crystal & space group & method & remark & result \\
\hline
Cu7HfTa7TcN16(001) surface & C2/m & DFT-r2SCAN & may be polar & surface energy σ 1.39 J/m^2 \\
Lu2TiO5 & Pnma & DFT-r2SCAN & - & 1D u_rms(Lu) at 0 K 0.029 Å; 1D u_rms(Ti) at 0 K 0.036 Å; 1D u_rms(O) at 0 K 0.054 Å \\
Mn2InB2 & Cmmm & PET-OMat-S (machine-learned potential) & - & minimum optical phonon frequency ω_min at the Γ point (imaginary modes negative) 94.34 cm⁻¹ \\
ZnGaAlSO3 & P1 & PBEsol+D3(BJ) & doubtful: it includes the strain energy of another functional's geometry & ΔE_f -1.76 eV per atom \\